Computed values

Crystal; Space group; System; Theory; Remark; Result
F6Mg2Sn; No. 162; -; r2SCAN shifted to the HSE06 gap; -; "energy at which direct absorption first reaches 1 per micrometre 5.66 eV; calculated absorption threshold measured from the band-gap energy 0.17 eV; energy at which direct absorption first reaches 10 per micrometre 5.81 eV; direct contribution to the absorption coefficient at 589 nm 0.00 per μm; ideal solar cell efficiency for a 0.5 μm thick absorber with direct absorption only 0.0 %"
SrMn2C2; I4/mmm; -; PBEsol; doubtful: it relaxed to a cell whose proportions differ from the given one's by over 8%; lowest ω_opt(Γ) (< 0 if imaginary) 98.04 cm^-1
As3Bi4S; No. 6; -; r2SCAN+rVV10; -; "PDOS(E_F) of bismuth 6s orbitals per eV per atom of Bi 0.012; PDOS(E_F) of bismuth 6p orbitals per eV per atom of Bi 0.52; PDOS(E_F) of arsenic 4s orbitals per eV per atom of As 0.068; PDOS(E_F) of arsenic 4p orbitals per eV per atom of As 0.11; PDOS(E_F) of sulfur 3p orbitals per eV per atom of S 0.13"
Ba3Fe2O9Pt; No. 186; -; PBEsol+U; -; "maximum thickness-shear-mode (TSM) coupling coefficient k² 2.1 %; maximum effective transverse piezoelectric stress constant of a clamped thin film 0.48 C/m²; maximum energy harvesting figure of merit 0.86 GPa"
Br8HgK3Tl3; No. 166; -; HSE06; -; "calculated direct band gap 3.25 eV; calculated band gap with SOC 2.96 eV; calculated lowest direct energy gap with spin–orbit effects 3.22 eV"
Pd4AuTe; Cmmm; -; r²SCAN; -; "elastic stiffness constant C44 23.9 GPa; elastic stiffness constant C55 1.8 GPa; elastic stiffness constant C66 33.5 GPa"
Cd3MgTe4; No. 156; uniaxially strained by -1% along [1-100]; HSE06; -; calculated energy gap 1.8 eV
In2O3–GeO2 glass (61.3 mol% In2O3, 38.7 mol% GeO2); -; -; r2SCAN with HSE06's shift; a learned potential made the glass; optical constant n at 633 nm 2.050
4H-Ge; -; shear strain of +4.5% between the [0001] and [11-20] directions; r²SCAN; -; "average distance from each atom to its closest neighbor 2.441 Å; shortest Ge–X distance (X in the first shell) 2.441 Å; d_max from Ge to its first coordination shell 2.474 Å"
As7Pa3Y4; No. 139; -; r²SCAN; -; formation enthalpy -1.6 eV atom⁻¹
La2ZnTiO6; P21/c; F on O's site, site 4e at 0.34 0.22 0.04, in the growth that favours it most; r2SCAN with HSE06 band edges; further charges may be stable; E_form (E_F at midgap) 0.07 eV
BLaO3; No. 62; -; r²SCAN; -; formation enthalpy -3.3 eV atom⁻¹